DFT results

Q: What does HSE06 hybrid DFT give for scheelite-type potassium periodate?
A: The electronic permittivity is 2.45, the lowest optical vibration at Γ is 65 cm⁻¹ and the highest vibration at Γ, with the longitudinal shift is 906 cm⁻¹.

Q: What does vdW-DF-C09 give for LaAuSbBi (space group Pmm2) (-3% uniaxial strain along [001], other dimensions held)?
A: The density of states within about 0.2 eV of the Fermi level is 0.357 states/eV per atom.